With PBEsol, with HSE06's band energies, we obtain for S4Sn3Sr (Pm) an acoustic-phonon share of the inverse hole mobility 1/μh (nearest 5%) of 10 %, a τm (holes) of 18 fs, a hole mobility along the highest-mobility axis (full matrix elements) of 110 cm2/V·s, an abs(S) at nh = 10¹⁸ cm⁻³ (same model) of 430 μV K⁻¹, a hole DOS effective mass from the HSE06 band structure of 0.78 m₀ and a hole weighted mobility μw (mobility × DOS mass^(3/2)) of 55 cm2/V·s. With PBEsol, with HSE06's band energies, we obtain for zinc blende MgSe (F-43m) an acoustic-phonon share of the inverse hole mobility 1/μh (nearest 5%) of 20 %, a τm (holes) of 13 fs, a hole mobility along the highest-mobility axis (full matrix elements) of 17 cm2/V·s, an abs(S) at nh = 10¹⁸ cm⁻³ (same model) of 540 μV K⁻¹, a hole DOS effective mass from the HSE06 band structure of 2.15 m₀ and a hole weighted mobility μw (mobility × DOS mass^(3/2)) of 54 cm2/V·s.